{"formula": "Ba2AuAs", "sg": "Fm-3m", "xc": "MACE-MPA-0 (machine-learned potential)", "unit-cell volume [Å³]": 527.7, "number of atoms in the cell": 16}
{"formula": "Sn₂F₃I", "sg": "Cmcm", "xc": "DFT (PBEsol)", "cell volume [Å³]": 526.4, "number of formula units Z": 4}
{"formula": "Pb2SnTiS6", "sg": "Amm2", "xc": "PET-OMat-S (machine-learned potential)", "cell volume [Å³]": 589.6, "number of formula units Z": 2}
{"formula": "layered perovskite Sr2RuO4", "sg": "I4/mmm", "xc": "vdW-DF-cx", "cell volume [Å³]": 187.9, "number of atoms in the cell": 14}
{"formula": "BiAsS₃", "sg": "Pmn2₁", "xc": "rVV10", "cell volume V (Z = 4) [Å³]": 497.3}
{"formula": "MoC", "sg": "F-43m", "xc": "DFT (PBEsol)", "unit-cell volume (Z = 4) [Å³]": 100.0}
{"formula": "Ti₂TaAl₅", "sg": "Pmm2", "xc": "r²SCAN+rVV10", "volume of the unit cell [Å³]": 126.5, "number of atoms in the cell": 8}
{"formula": "BaCa₃S₄", "sg": "P4/mmm", "xc": "hybrid DFT (HSE06)", "cell volume V [Å³]": 207.8, "number of atoms in the cell": 8}
{"formula": "Pt", "sg": "Fm-3m", "xc": "AM05", "unit cell volume [Å³]": 59.72, "number of atoms in the cell": 4, "volume per atom [Å³]": 14.93}
{"formula": "SiC", "sg": "P-6m2", "xc": "DFT (PBEsol)", "unit cell volume (Z = 2) [Å³]": 43.66}
{"formula": "SrZn₃Ga", "sg": "I4mm", "xc": "DFT (r2SCAN)", "unit cell volume [Å³]": 200.5, "number of formula units Z": 2}
{"formula": "TiIrPtNi", "sg": "Pmmm", "xc": "hybrid DFT (HSE06)", "volume of the conventional unit cell [Å³]": 53.99, "number of atoms in the cell": 4}
{"formula": "GeSi₈C₉", "sg": "P3m1", "xc": "r²SCAN+rVV10", "volume of the conventional unit cell [Å³]": 376.9, "number of formula units Z": 2, "volume per atom [Å³]": 10.47}
{"formula": "Li2EuGeSe4", "sg": "I-42m", "xc": "DFT (r2SCAN)", "unit-cell volume (16 atoms) [Å³]": 379.8, "volume per atom [Å³]": 23.74}
{"formula": "ZnMnF6", "sg": "Fm-3m", "xc": "hybrid DFT (HSE06)", "volume of the conventional unit cell (Z = 4) [Å³]": 445.4, "volume per atom [Å³]": 13.92}
{"formula": "Co", "sg": "Fm-3m", "xc": "DFT (r2SCAN)", "unit cell volume (4 atoms) [Å³]": 43.41, "volume per atom [Å³]": 10.85}
{"formula": "Ca₅Mn₂O₇", "sg": "P-1", "xc": "r²SCAN+U", "cell volume [Å³]": 181.2, "number of formula units Z": 1}
{"formula": "wolframite-type MnWO₄", "xc": "r²SCAN+U", "unit-cell volume [Å³]": 139.2, "number of formula units Z": 2, "volume per atom [Å³]": 11.60}
{"formula": "Ti2GaAs3", "sg": "P-6m2", "xc": "DFT (PBE)", "unit cell volume [Å³]": 117.5, "number of formula units Z": 1}
{"formula": "Sc₄CoCu₃", "sg": "P4/mmm", "xc": "MACE-MPA-0 (machine-learned potential)", "unit cell volume [Å³]": 134.2, "number of atoms in the cell": 8}
{"formula": "Ni₉AlSn₂", "sg": "P4/mmm", "xc": "DFT (PBEsol)", "conventional cell volume (12 atoms) [Å³]": 143.1}
{"formula": "Ca2InGaN2", "sg": "P4mm", "xc": "DFT (r2SCAN)", "volume of the unit cell [Å³]": 102.8, "number of atoms in the cell": 6, "volume per atom [Å³]": 17.13}
{"formula": "YPdZn₂Al", "sg": "Imm2", "xc": "DFT-LDA", "unit cell volume [Å³]": 171.6, "number of atoms in the cell": 10}
{"formula": "K₃Ag₃Sb₂", "sg": "R-3m", "xc": "r²SCAN+SOC", "cell volume (hexagonal axes, 24 atoms) [Å³]": 745.3}